crystal  symmetry  system  theory  remark  result
SrNi3S3  P63/m  -  r2SCAN+rVV10  the magnetic order is undecided  largest site-resolved magnetic moment 0.68 Bohr magnetons; magnetization 0.00 T; magnitude of the spin polarisation of the Fermi-level density of states 0.00 %; lowest energy among non-FM spin configurations, referenced to FM -36 meV per magnetic atom
Sr3P3O10Cl  Pnma  -  r²SCAN  -  E_hull 1 meV atom⁻¹; cohesive energy (E_coh) 5.59 eV per atom; crystallographic density D_x 3.66 g/cm³
Cu2TeCl  I-42d  (103) face  r2SCAN+rVV10  perhaps lowered by a distortion  E_surf 0.24 J/m2
Mg2WMoO6  P1  -  r2SCAN+U  -  E_hull 59 meV atom⁻¹; crystallographic density D_x 6.39 g/cm³
CeNiIn4  Cmcm  -  r²SCAN  -  average Bader volume of Ce 23.2 Å^3; average Bader volume of Ni 16.5 Å^3; average Bader volume of In 24.0 Å^3
ScRh2Si3  I4/mmm  -  r²SCAN  -  volume-normalised absorption cross-section of a small spherical particle in water over 400–700 nm 16 μm²/μm³; volume-normalised absorption cross-section of a small spherical particle in water over 700–1350 nm 5.3 μm²/μm³
Ba11InAs9  Iba2  -  r2SCAN+rVV10  -  hole effective mass along a 0.32 m₀; b-axis hole mass m_h,b 0.87 m₀; m*_h,∥c 1.0 m₀
SrLaMg2Ru  P4/mmm  -  r²SCAN  -  interband part of Im ε(ω) at a photon energy of 0.5 eV 59; interband part of Im ε(ω) at a photon energy of 0.75 eV 26; interband part of Im ε(ω) at a photon energy of 1 eV 15; interband part of Im ε(ω) at a photon energy of 1.25 eV 9.5; interband part of Im ε(ω) at a photon energy of 1.5 eV 7.3; interband part of Im ε(ω) at a photon energy of 2 eV 8.2
Tl2Sr2O5  Cmc21  -  r²SCAN  -  magnetic moment 0.00 μB/atom
SrVO(PO4)  C2/c  -  r2SCAN+U  -  specific heat c_v at 298 K 0.558 kJ/(kg K)
Ag5PdF8  I-4  -  r²SCAN  -  magnetization 0.062 T
C28H26N2Te2  P-1  -  HSE  -  calculated electronic band gap 1.95 eV
Ti3Pt4Sb4  I-42m  -  HSE06+SOC  -  intrinsic charge-carrier density (n_i, 900 K) 9e+16 cm⁻³
wurtzite indium arsenide  -  Ni substitutional on In, optimal growth conditions for forming the defect  r2SCAN+rVV10 with HSE06 band edges  -  formation energy at the VBM for charge state +2 2.34 eV; formation energy at the VBM for charge state 0 1.76 eV; formation energy at the VBM for charge state -1 2.02 eV; formation energy at the VBM for charge state -2 3.07 eV
Nb14WPd  Cmmm  -  r²SCAN  -  ħω_p (intraband, unscreened) 5.66 eV; minimum unscreened ħω_p over polarizations 5.06 eV; lowest plasmon energy ħω_pl 11.18 eV; plasmonic quality factor −ε_1/ε_2 at 633 nm 0.36; total solar absorptance of an opaque surface 30 %; VLT (10 nm film) 19 %
InGa2Te3  -  neutral Ga-on-Te antisite (site 6 of 6) in a sheet, 36-atom cell  HSE03  doubtful  VBM depth below vacuum 4.98 eV
BaCoAl6  P4/mmm  -  r²SCAN  -  electronic density of states at the Fermi level N(E_F) 0.44 per eV per atom
lithium bifluoride  R-3m  -  r²SCAN  -  average net Bader charge per Li atom 0.92 e; average net Bader charge per H atom 0.74 e; average net Bader charge per F atom -0.83 e
NaAgZnCdIn2S6  Pm  -  MVS  -  conduction-band effective mass 0.23 m₀
Ca3Ga2As4  Pnnm  holes  r2SCAN+SOC  The undoped crystal's own electrons and holes change the coefficient by 10 μV/K or more up to 10¹⁸ per cm³ at 600 K and up to 10¹⁹ at 900 K, and the second set's often at heavier doping and lower temperature too. Those values, of which some even have their sign reversed, hang on the gap, and on giving electrons and holes the same relaxation time. r2SCAN usually makes a gap too narrow. HSE06 gives these bands a gap of 0.77 eV  Seebeck coefficient α for a doping density of 1e+18/cm³ at 300 K 339 μV/K; Seebeck coefficient α for a doping density of 1e+19/cm³ at 300 K 172 μV/K; Seebeck coefficient α for a doping density of 1e+20/cm³ at 300 K 84 μV/K; Seebeck coefficient α for a doping density of 1e+21/cm³ at 300 K 35 μV/K
Ca2FeNb2O8  C2/c  -  r2SCAN+U  -  conduction-band effective mass 5.90 m₀
TeSO4  Ima2  -  r²SCAN  has imaginary modes; without LO-TO splitting  highest Γ-point phonon frequency 966 cm⁻¹
MnP-type ruthenium arsenide  -  -  r²SCAN  -  Ru 4d PDOS at E_F (states/eV/Ru atom) 0.26; As 4s PDOS at E_F (states/eV/As atom) 0.019; As 4p PDOS at E_F (states/eV/As atom) 0.052
C21H21ClSn  R3  -  r2SCAN+rVV10  -  E_hull 148 meV atom⁻¹; cohesive energy (E_coh) 4.95 eV per atom; crystallographic density D_x 1.53 g/cm³; formation energy E_f calculated with spin–orbit coupling (SOC) -0.047 eV per atom
Cs2RbOCl  Cmcm  -  HSE  -  calculated electronic band gap 2.45 eV
Mo3Co3C  Fd-3m  -  r²SCAN  -  d ln M/d ln V 2.17; bulk modulus −V(∂P/∂V) 247 GPa
FeC6H2O4N2·2H2O  P-1  -  r2SCAN+rVV10  -  calculated min. direct gap 0.29 eV
SrPtZnGa2  I-4m2  -  r²SCAN  -  n(Ga 4p) per atom summed over filled states 2.7; gallium 4p band centre (filled states only, Fermi level at zero) -2.76 eV
RbNdO2  R-3m  -  r²SCAN  -  average Bader volume of Rb 24.5 Å^3; average Bader volume of Nd 17.4 Å^3; average Bader volume of O 16.8 Å^3
Nb3Ru2Mo2  R-3m  -  PET-OMat-S (machine-learned potential)  -  volume per atom 16.2 Å³/atom
Y5Ge3  P63/mcm  -  r²SCAN  -  shear modulus of elasticity 56 GPa; elastic modulus 133 GPa
orthorhombic AlGaN2 (010) [wurtzite (10-10)]/tetragonal MgF2 (110) heterojunction  -  -  r2SCAN+rVV10 with HSE06 band edges  -  valence band lineup (film measured from the substrate) 4.41 eV; conduction band lineup (film measured from the substrate) -0.837 eV